Computed values

formula, space group, method, result
tetragonal Pt2SrSb2, I4/mmm, r2SCAN, Pt 5d PDOS per atom integrated over occupied states 9.2; mean energy of the filled platinum 5d states measured from the Fermi level -3.45 eV; Sb 5s PDOS per atom integrated over occupied states 1.7; mean energy of the filled antimony 5s states measured from the Fermi level -10.13 eV; Sb 5p PDOS per atom integrated over occupied states 3.6; mean energy of the filled antimony 5p states measured from the Fermi level -4.10 eV
orthorhombic Ga4Rh5Cr, Pmmm, r2SCAN, Cr 3d PDOS per atom integrated over occupied states 4.8; mean energy of the filled chromium 3d states measured from the Fermi level -1.90 eV; Rh 4d PDOS per atom integrated over occupied states 8.4; mean energy of the filled rhodium 4d states measured from the Fermi level -3.04 eV; Ga 4s PDOS per atom integrated over occupied states 1.0; mean energy of the filled gallium 4s states measured from the Fermi level -8.12 eV
cubic SnNi4Zr, F-43m, r2SCAN, Zr 4d PDOS per atom integrated over occupied states 3.2; mean energy of the filled zirconium 4d states measured from the Fermi level -2.98 eV; Ni 3d PDOS per atom integrated over occupied states 8.8; mean energy of the filled nickel 3d states measured from the Fermi level -2.05 eV; Sn 5s PDOS per atom integrated over occupied states 1.4; mean energy of the filled tin 5s states measured from the Fermi level -8.69 eV
orthorhombic MnVAs, Pnma, r2SCAN, As 4p PDOS per atom integrated over occupied states 4.1; mean energy of the filled arsenic 4p states measured from the Fermi level -4.79 eV
YPd2Au3, Imm2, r2SCAN, Y 4d PDOS per atom integrated over occupied states 2.0; mean energy of the filled yttrium 4d states measured from the Fermi level -3.20 eV; Pd 4d PDOS per atom integrated over occupied states 9.4; mean energy of the filled palladium 4d states measured from the Fermi level -2.77 eV; Au 5d PDOS per atom integrated over occupied states 9.7; mean energy of the filled gold 5d states measured from the Fermi level -4.64 eV
triclinic C3H6F3O3SSe2, P-1, r2SCAN+rVV10, C 2p PDOS per atom integrated over occupied states 2.7; band center ε_2p − E_VBM of occupied C states -5.14 eV; H 1s PDOS per atom integrated over occupied states 0.7; band center ε_1s − E_VBM of occupied H states -5.80 eV; O 2p PDOS per atom integrated over occupied states 4.8; band center ε_2p − E_VBM of occupied O states -3.14 eV
orthorhombic IrYB4, Pbam, r2SCAN, Y 4d PDOS per atom integrated over occupied states 2.0; mean energy of the filled yttrium 4d states measured from the Fermi level -4.73 eV; Ir 5d PDOS per atom integrated over occupied states 7.6; mean energy of the filled iridium 5d states measured from the Fermi level -4.36 eV; B 2p PDOS per atom integrated over occupied states 2.5; mean energy of the filled boron 2p states measured from the Fermi level -5.29 eV
triclinic C15H15N5O3Zn, P-1, r2SCAN+rVV10, N 2p PDOS per atom integrated over occupied states 3.7; band center ε_2p − E_VBM of occupied N states -5.62 eV; H 1s PDOS per atom integrated over occupied states 0.7; band center ε_1s − E_VBM of occupied H states -6.95 eV
monoclinic PuCuSrO5, C2/c, r2SCAN+U, O 2p PDOS per atom integrated over occupied states 4.7; band center ε_2p − E_VBM of occupied O states -2.96 eV
orthorhombic IrLuGe, Pnma, r2SCAN, Ge 4s PDOS per atom integrated over occupied states 1.3; mean energy of the filled germanium 4s states measured from the Fermi level -9.67 eV; Ge 4p PDOS per atom integrated over occupied states 2.9; mean energy of the filled germanium 4p states measured from the Fermi level -3.87 eV
monoclinic Tl2CuSe2O6, C2/m, r2SCAN+U+rVV10, Se 4p PDOS per atom integrated over occupied states 2.1; band center ε_4p − E_VBM of occupied Se states -5.34 eV; O 2p PDOS per atom integrated over occupied states 4.9; band center ε_2p − E_VBM of occupied O states -3.26 eV
monoclinic NH9P2O8, P21/c, r2SCAN+rVV10, N 2p PDOS per atom integrated over occupied states 4.2; band center ε_2p − E_VBM of occupied N states -6.37 eV; H 1s PDOS per atom integrated over occupied states 0.4; band center ε_1s − E_VBM of occupied H states -6.77 eV; P 3p PDOS per atom integrated over occupied states 1.1; band center ε_3p − E_VBM of occupied P states -5.10 eV
Fe3Ti(PO4)6, R3, r2SCAN+U, Fe 3d PDOS per atom integrated over occupied states 5.6; mean energy of the filled iron 3d states measured from the Fermi level -5.54 eV; Ti 3d PDOS per atom integrated over occupied states 1.9; mean energy of the filled titanium 3d states measured from the Fermi level -4.00 eV; P 3p PDOS per atom integrated over occupied states 1.0; mean energy of the filled phosphorus 3p states measured from the Fermi level -4.94 eV
trigonal SnAu2Te3, P-3m1, r2SCAN+rVV10, Au 5d PDOS per atom integrated over occupied states 9.6; mean energy of the filled gold 5d states measured from the Fermi level -4.92 eV; Sn 5s PDOS per atom integrated over occupied states 1.8; mean energy of the filled tin 5s states measured from the Fermi level -6.83 eV; Sn 5p PDOS per atom integrated over occupied states 2.3; mean energy of the filled tin 5p states measured from the Fermi level -3.48 eV
monoclinic SnAgSb2Te4, P2/m, r2SCAN+rVV10, Ag 4d PDOS per atom integrated over occupied states 9.9; mean energy of the filled silver 4d states measured from the Fermi level -4.66 eV; Sn 5s PDOS per atom integrated over occupied states 1.8; mean energy of the filled tin 5s states measured from the Fermi level -6.87 eV; Sn 5p PDOS per atom integrated over occupied states 2.2; Sb 5s PDOS per atom integrated over occupied states 1.9
cubic Fe2MnCr, F-43m, r2SCAN, Cr 3d PDOS per atom integrated over occupied states 5.0; mean energy of the filled chromium 3d states measured from the Fermi level -3.02 eV; Mn 3d PDOS per atom integrated over occupied states 5.7; mean energy of the filled manganese 3d states measured from the Fermi level -2.65 eV; Fe 3d PDOS per atom integrated over occupied states 6.8; mean energy of the filled iron 3d states measured from the Fermi level -2.55 eV
trigonal ZnMgSeS, P3m1, r2SCAN, Zn 3d PDOS per atom integrated over occupied states 10; band center ε_3d − E_VBM of occupied Zn states -6.05 eV; Se 4p PDOS per atom integrated over occupied states 5.3; band center ε_4p − E_VBM of occupied Se states -2.02 eV; S 3p PDOS per atom integrated over occupied states 5.4; band center ε_3p − E_VBM of occupied S states -2.35 eV
tetragonal Ga5CoY, P4/mmm, r2SCAN, Y 4d PDOS per atom integrated over occupied states 2.5; mean energy of the filled yttrium 4d states measured from the Fermi level -2.96 eV; Co 3d PDOS per atom integrated over occupied states 8.0; mean energy of the filled cobalt 3d states measured from the Fermi level -1.83 eV; Ga 4s PDOS per atom integrated over occupied states 1.1; mean energy of the filled gallium 4s states measured from the Fermi level -6.61 eV
orthorhombic Mn2CeB6, Immm, r2SCAN, B 2p PDOS per atom integrated over occupied states 2.5; mean energy of the filled boron 2p states measured from the Fermi level -4.89 eV
monoclinic Zr3Sc2CaN6, C2/m, r2SCAN, Sc 3d PDOS per atom integrated over occupied states 1.5; mean energy of the filled scandium 3d states measured from the Fermi level -3.81 eV; Zr 4d PDOS per atom integrated over occupied states 2.2; mean energy of the filled zirconium 4d states measured from the Fermi level -4.37 eV; N 2p PDOS per atom integrated over occupied states 4.3; mean energy of the filled nitrogen 2p states measured from the Fermi level -4.30 eV
La2Pd3Si, Fmmm, r2SCAN, La 5d PDOS per atom integrated over occupied states 1.9; mean energy of the filled lanthanum 5d states measured from the Fermi level -2.36 eV; La 4f PDOS per atom integrated over occupied states 0.2; mean energy of the filled lanthanum 4f states measured from the Fermi level -1.95 eV; Pd 4d PDOS per atom integrated over occupied states 9.3; mean energy of the filled palladium 4d states measured from the Fermi level -3.19 eV
triclinic C10H10Cl2N2, P-1, r2SCAN+rVV10, Cl 3p PDOS per atom integrated over occupied states 5.1; band center ε_3p − E_VBM of occupied Cl states -3.26 eV
triclinic C18H12N2O6, P-1, r2SCAN+rVV10, C 2p PDOS per atom integrated over occupied states 2.7; band center ε_2p − E_VBM of occupied C states -4.98 eV; H 1s PDOS per atom integrated over occupied states 0.7; band center ε_1s − E_VBM of occupied H states -6.04 eV; O 2p PDOS per atom integrated over occupied states 4.3; band center ε_2p − E_VBM of occupied O states -4.11 eV
rhombohedral Ga2AgMgSc4, R-3m, r2SCAN, Sc 3d PDOS per atom integrated over occupied states 1.9; mean energy of the filled scandium 3d states measured from the Fermi level -1.68 eV; Ag 4d PDOS per atom integrated over occupied states 9.7; mean energy of the filled silver 4d states measured from the Fermi level -5.55 eV; Ga 4s PDOS per atom integrated over occupied states 1.3; mean energy of the filled gallium 4s states measured from the Fermi level -6.64 eV
triclinic NbTi3Hf, P-1, r2SCAN, Hf 5d PDOS per atom integrated over occupied states 3.2; mean energy of the filled hafnium 5d states measured from the Fermi level -1.69 eV; Ti 3d PDOS per atom integrated over occupied states 2.9; mean energy of the filled titanium 3d states measured from the Fermi level -1.30 eV; Nb 4d PDOS per atom integrated over occupied states 4.4; mean energy of the filled niobium 4d states measured from the Fermi level -1.67 eV
Ta4CSe5, C2/m, r2SCAN, Ta 5d PDOS per atom integrated over occupied states 3.9; C 2p PDOS per atom integrated over occupied states 3.3; mean energy of the filled carbon 2p states measured from the Fermi level -5.73 eV; Se 4p PDOS per atom integrated over occupied states 4.4; mean energy of the filled selenium 4p states measured from the Fermi level -4.07 eV
tetragonal Cu2SrBS4, I-42m, r2SCAN, Cu 3d PDOS per atom integrated over occupied states 9.7; mean energy of the filled copper 3d states measured from the Fermi level -2.28 eV; B 2p PDOS per atom integrated over occupied states 2.3; S 3p PDOS per atom integrated over occupied states 4.8; mean energy of the filled sulfur 3p states measured from the Fermi level -3.49 eV
hexagonal Pd3Mg2La3, P63/mcm, r2SCAN, La 5d PDOS per atom integrated over occupied states 2.3; mean energy of the filled lanthanum 5d states measured from the Fermi level -1.90 eV; La 4f PDOS per atom integrated over occupied states 0.2; mean energy of the filled lanthanum 4f states measured from the Fermi level -1.96 eV; Pd 4d PDOS per atom integrated over occupied states 9.3; mean energy of the filled palladium 4d states measured from the Fermi level -3.33 eV
triclinic CoSO4F, P-1, r2SCAN+U, Co 3d PDOS per atom integrated over occupied states 6.7; band center ε_3d − E_VBM of occupied Co states -4.89 eV; S 3p PDOS per atom integrated over occupied states 1.2; band center ε_3p − E_VBM of occupied S states -6.27 eV; O 2p PDOS per atom integrated over occupied states 4.9; band center ε_2p − E_VBM of occupied O states -3.06 eV
monoclinic In3AuBa3, C2/m, r2SCAN, In 5p PDOS per atom integrated over occupied states 2.7; mean energy of the filled indium 5p states measured from the Fermi level -1.48 eV
Sr6P3O, Cmc21, r2SCAN+rVV10, P 3p PDOS per atom integrated over occupied states 4.9; mean energy of the filled phosphorus 3p states measured from the Fermi level -2.60 eV; O 2p PDOS per atom integrated over occupied states 5.4; mean energy of the filled oxygen 2p states measured from the Fermi level -4.34 eV
tetragonal GaIn4Ba2Ge3, P-4m2, r2SCAN, Ba 5p PDOS per atom integrated over occupied states 5.9; mean energy of the filled barium 5p states measured from the Fermi level -14.43 eV; In 5s PDOS per atom integrated over occupied states 1.2; mean energy of the filled indium 5s states measured from the Fermi level -5.80 eV; In 5p PDOS per atom integrated over occupied states 2.0; mean energy of the filled indium 5p states measured from the Fermi level -3.89 eV